Calculated properties

Crystal & Functional & Remark & Result \\
\hline
P3̄m1 PtTe₂(0001) on top of Pbam Pb₃O₄(100), fit 2 & r2SCAN+rVV10 & this method failed a lab check: work of separation & work of interfacial separation 0.353 J/m2 \\
Pm3̄m LaZn(111) on top of P6₃/mmc Sc₂O₂S(0001) & r2SCAN+rVV10 & this method failed a lab check: work of separation & work of interfacial separation 0.98 J/m2 \\
P4/nmm WO3(001) on Pnma Sr2Si(001) & r2SCAN+rVV10 & - & work of interfacial separation 1.97 J/m2; minimum distance across the interface d_min 1.72 Å \\
I4/mmm Ba₂HfS₄(001) on top of P2₁ HfZrO₄(001) [ferroelectric hafnia (100)] & r2SCAN+rVV10 & - & work of interfacial separation 1.01 J/m2; minimum distance across the interface d_min 2.63 Å; interfacial dipole shift -1.64 eV \\
I4/mcm BaTe₂(112) on top of F4̄3m ZnSe(110) & r2SCAN+rVV10 & - & work of interfacial separation 0.56 J/m2; minimum distance across the interface d_min 2.67 Å; interfacial dipole shift -1.03 eV \\
I4/mcm W₅Si₃(100) on top of Im3̄m W(100) & r2SCAN+rVV10 & - & work of interfacial separation 3.69 J/m2; minimum distance across the interface d_min 2.39 Å; Φ(W₅Si₃) − Φ(W) 0.0867 eV \\
I-42d CaGeN2(110) on Pnma BiF3(101) & r2SCAN+rVV10 & - & work of interfacial separation 1.56 J/m2; minimum distance across the interface d_min 1.95 Å; interfacial dipole shift -1.10 eV \\
Fm3̄m Au(111) on top of Pbca ZnAs(010), fit 2 & r2SCAN+rVV10 & this method failed a lab check: work of separation & work of interfacial separation 1.51 J/m2 \\